Calculated properties

Compound & Symmetry & Case & Theory & Remark & Result \\
\hline
AlB$_5$N$_6$ & P3m1, trigonal & at 2.5 GPa & DFT (PBEsol) & - & lowest zone-center optical phonon frequency (negative if imaginary) 153.0 cm^-1; orientation-averaged phonon thermal conductivity at 300 K 238.6 W/m·K; phonon thermal conductivity κ$_{ph}$ in the plane normal to c at 300 K 311.1 W/m·K; isotopically pure lattice thermal conductivity κ$_{pure}$ at 300 K, averaged over x, y and z 297.6 W/m·K \\
MoSi2N4 on WSeS & - & - & HSE06 with r²SCAN's spin-orbit shift & - & calculated E$_g$(WSeS) 1.90 eV; calculated E$_g$(MoSi$_2$N$_4$) 2.40 eV \\
NaGd(NH$_2$)$_4$ & C2/c, monoclinic & - & r2SCAN meta-GGA & - & Gd quadrupolar coupling magnitude 199 MHz; highest-frequency Gd NQR line 114 MHz \\
C$_6$H$_3$N$_2$SBr & P$\bar{1}$, triclinic & - & r²SCAN+rVV10 & - & ⟨V$_{Bader}$⟩(C) 9.6 Å^3; ⟨V$_{Bader}$⟩(H) 6.3 Å^3; ⟨V$_{Bader}$⟩(N) 16.2 Å^3; ⟨V$_{Bader}$⟩(S) 19.8 Å^3; ⟨V$_{Bader}$⟩(Br) 35.1 Å^3 \\
La$_4$Ga$_6$O$_{15}$ & Ima2, orthorhombic & Zn interstitial defect (Zn$_\text{i}$) & the study of a defect (r²SCAN, against HSE06's band edges) & - & ΔE$_f$ of the defect at midgap under optimal growth conditions for its formation 0.31 eV; interstitial formation energy at mid-gap (elemental reference) 0.06 eV \\
non-crystalline 33ZrO$_2$-31SiO$_2$-19TiO$_2$-17HfO$_2$ (mol%) & - & - & r²SCAN+rVV10 & a learned potential made the glass; this method failed its lab check; its conductivities tend to be low & Allen–Feldman thermal conductivity κ$_{AF}$ at 300 K 0.826 W/m·K; 300 K thermal diffusivity 0.359 mm²/s \\
WGa$_2$ & R$\bar{3}$m, rhombohedral & - & WC & - & density of electronic states g(E) within roughly 0.2 eV on either side of the Fermi level 0.664 states/eV per atom \\
Cr(C$_3$H$_6$O)$_2$(SCN)$_2$ & P$\bar{1}$, triclinic & - & r²SCAN+rVV10 & - & m$_e$* (5° from [001]) 2.3 m0; electron effective mass at 20° from the a axis 6.8 m0; electron effective mass at 19° from the normal to the ac plane 16 m0 \\
TaZn$_6$Al & P4/mmm, tetragonal & - & DFT (PBEsol) & without LO-TO splitting & highest optical phonon frequency at Γ 253 cm^-1 \\
Nb2WC2 & R3m & - & PET-OMat-S (machine-learned potential) & - & C44 113.7 GPa; Voigt-Reuss-Hill Poisson ratio ν$_{VRH}$ 0.297; longitudinal sound speed in the polycrystalline material 6.422 km/s; shear sound speed (polycrystalline) 3.453 km/s; Debye temperature (elastic) 492.3 K \\
Zr$_3$TiFe$_2$Al$_6$ & R3m, rhombohedral & - & EAM (force field) & doubtful: it relaxed to a cell whose proportions differ from the given one's by over 8% & B$_0$ 121 GPa \\
In3Ga4SbAs6 & Cm & +2% biaxial strain in the (001) plane & DFT (PBEsol) & - & calculated band gap E$_g$ 0.00 eV \\
Ba$_2$Zr$_9$C$_6$Bi$_4$ & R$\bar{3}$, rhombohedral & - & r2SCAN meta-GGA & the magnetic order is undecided & magnetization M 0.07 Bohr magnetons per atom \\
Na$_2$AgNpS$_4$ & P2/m, monoclinic & - & r2SCAN meta-GGA & - & E$_f$ -1.26 eV per atom \\
CaTlSbBr2Cl4 & C2 & -3% uniaxial strain along [001] & r2SCAN meta-GGA & - & cell volume per atom 33.6 Å3/atom \\
Sr2PdH6 & I4/mmm & - & r2SCAN meta-GGA & - & fraction of incident sunlight absorbed by an opaque specimen 44 %; hyperbolic bandwidth 2.33 eV; avg. Im ε$_{inter}$ for λ from 800 to 2500 nm 3.5 \\